With r²SCAN, we obtain for cobaltite (CoAsS) a square root of the per-axis mean-square displacement (MSD) of Co at 298 K of 0.054 angstrom, a square root of the per-axis mean-square displacement (MSD) of As at 298 K of 0.057 angstrom and a square root of the per-axis mean-square displacement (MSD) of S at 298 K of 0.059 angstrom.
With r²SCAN, we obtain for rhombohedral CaMgIn4S8 (R3m, rhombohedral) a square root of the per-axis mean-square displacement (MSD) of Ca at 298 K of 0.127 angstrom, a square root of the per-axis mean-square displacement (MSD) of Mg at 298 K of 0.132 angstrom, a square root of the per-axis mean-square displacement (MSD) of In at 298 K of 0.120 angstrom and a square root of the per-axis mean-square displacement (MSD) of S at 298 K of 0.115 angstrom.
Calculations on orthorhombic Mg3CdO4 (Cmmm, orthorhombic) with r²SCAN yield a square root of the per-axis mean-square displacement (MSD) of Mg at 298 K of 0.071 angstrom, a square root of the per-axis mean-square displacement (MSD) of Cd at 298 K of 0.063 angstrom and a square root of the per-axis mean-square displacement (MSD) of O at 298 K of 0.071 angstrom.
Calculations on Bi2CuO4 (P4/ncc) with r²SCAN yield a square root of the per-axis mean-square displacement (MSD) of Bi at 298 K of 0.089 angstrom, a square root of the per-axis mean-square displacement (MSD) of Cu at 298 K of 0.085 angstrom and a square root of the per-axis mean-square displacement (MSD) of O at 298 K of 0.098 angstrom.
With r²SCAN, we obtain for tetragonal ZnRuSbO6 (P4_2nm, tetragonal) a square root of the per-axis mean-square displacement (MSD) of Zn at 298 K of 0.074 angstrom, a square root of the per-axis mean-square displacement (MSD) of Ru at 298 K of 0.052 angstrom, a square root of the per-axis mean-square displacement (MSD) of Sb at 298 K of 0.054 angstrom and a square root of the per-axis mean-square displacement (MSD) of O at 298 K of 0.076 angstrom.
With r²SCAN, we obtain for orthorhombic Pd2In (Pnma, orthorhombic) a square root of the per-axis mean-square displacement (MSD) of Pd at 298 K of 0.091 angstrom and a square root of the per-axis mean-square displacement (MSD) of In at 298 K of 0.087 angstrom.
With r²SCAN, we obtain for orthorhombic Rb2MoO3(SeO3) (Pnma, orthorhombic) a square root of the per-axis mean-square displacement (MSD) of Rb at 298 K of 0.141 angstrom, a square root of the per-axis mean-square displacement (MSD) of Mo at 298 K of 0.097 angstrom, a square root of the per-axis mean-square displacement (MSD) of Se at 298 K of 0.130 angstrom and a square root of the per-axis mean-square displacement (MSD) of O at 298 K of 0.141 angstrom.
Calculations on monoclinic Mg3MoN4 (C2/m, monoclinic) with r²SCAN yield a square root of the per-axis mean-square displacement (MSD) of Mg at 298 K of 0.075 angstrom, a square root of the per-axis mean-square displacement (MSD) of Mo at 298 K of 0.057 angstrom and a square root of the per-axis mean-square displacement (MSD) of N at 298 K of 0.073 angstrom.
With r²SCAN+U, we obtain for orthorhombic KVOF3 (Pnma, orthorhombic) a square root of the per-axis mean-square displacement (MSD) of K at 298 K of 0.129 angstrom, a square root of the per-axis mean-square displacement (MSD) of V at 298 K of 0.093 angstrom, a square root of the per-axis mean-square displacement (MSD) of O at 298 K of 0.145 angstrom and a square root of the per-axis mean-square displacement (MSD) of F at 298 K of 0.123 angstrom.
Calculations on spinel MnIn2O4 with r²SCAN+U yield a square root of the per-axis mean-square displacement (MSD) of Mn at 298 K of 0.079 angstrom, a square root of the per-axis mean-square displacement (MSD) of In at 298 K of 0.069 angstrom and a square root of the per-axis mean-square displacement (MSD) of O at 298 K of 0.077 angstrom.
Calculations on orthorhombic SnB4S7 (Pmn2_1, orthorhombic) with r²SCAN yield a square root of the per-axis mean-square displacement (MSD) of Sn at 298 K of 0.108 angstrom, a square root of the per-axis mean-square displacement (MSD) of B at 298 K of 0.078 angstrom and a square root of the per-axis mean-square displacement (MSD) of S at 298 K of 0.075 angstrom.
With r²SCAN, we obtain for orthorhombic CaRuO4 (Pbcn, orthorhombic) a square root of the per-axis mean-square displacement (MSD) of Ca at 298 K of 0.103 angstrom, a square root of the per-axis mean-square displacement (MSD) of Ru at 298 K of 0.087 angstrom and a square root of the per-axis mean-square displacement (MSD) of O at 298 K of 0.111 angstrom.
With r²SCAN, we obtain for Ta4Fe2N (Fd-3m) a square root of the per-axis mean-square displacement (MSD) of Ta at 298 K of 0.053 angstrom, a square root of the per-axis mean-square displacement (MSD) of Fe at 298 K of 0.062 angstrom and a square root of the per-axis mean-square displacement (MSD) of N at 298 K of 0.059 angstrom.
Calculations on orthorhombic MnF2 (Pbcn, orthorhombic) with r²SCAN+U yield a square root of the per-axis mean-square displacement (MSD) of Mn at 298 K of 0.095 angstrom and a square root of the per-axis mean-square displacement (MSD) of F at 298 K of 0.120 angstrom.
With r²SCAN, we obtain for FePt2O6 (P-31m) a square root of the per-axis mean-square displacement (MSD) of Fe at 298 K of 0.075 angstrom, a square root of the per-axis mean-square displacement (MSD) of Pt at 298 K of 0.053 angstrom and a square root of the per-axis mean-square displacement (MSD) of O at 298 K of 0.073 angstrom.
With r²SCAN+rVV10, we obtain for monoclinic Na3Mg2UTe6 (C2/m, monoclinic) a square root of the per-axis mean-square displacement (MSD) of Na at 298 K of 0.158 angstrom, a square root of the per-axis mean-square displacement (MSD) of Mg at 298 K of 0.141 angstrom, a square root of the per-axis mean-square displacement (MSD) of U at 298 K of 0.102 angstrom and a square root of the per-axis mean-square displacement (MSD) of Te at 298 K of 0.118 angstrom.